First-principles data

With HSE06, we obtain for SrCu₂Te₂ (space group Fmmm, no. 69) a unit cell volume (20 atoms) of 494.7 Å³.